First-principles data

Within r²SCAN+rVV10, monoclinic Rb<sub>3</sub>Ba<sub>2</sub>PaS<sub>6</sub> in C2/m is found to have a m<sub>h</sub> at 3° to [100] of 1.7 m₀, a hole effective mass along [010] of 2.1 m₀ and an effective hole mass along a direction tilted 3° from the normal to the a–b plane of 14 m₀.

Within r2SCAN, Sc2O2Te in I4/mmm is found to have a wavenumber of the most intense infrared band of 393 1/cm, an intensity of the strongest IR band of 3956 km/mol, a sum of IR intensities of 6304 km/mol and a max. polar LO freq. of 602 1/cm.

Within PBEsol, hexagonal TiMoBe<sub>4</sub> in P6<sub>3</sub>/mmc is found to have a calculated VBM–CBM gap of 0.00 eV.

Within r2SCAN, tetragonal Sr<sub>2</sub>AgSn<sub>8</sub> in P4/mmm is found to have a C<sub>abs</sub>/V of a small sphere in water (400–700 nm) of 13 μm²/μm³ and a C<sub>abs</sub>/V of a small sphere in water (700–1350 nm) of 1.9 μm²/μm³.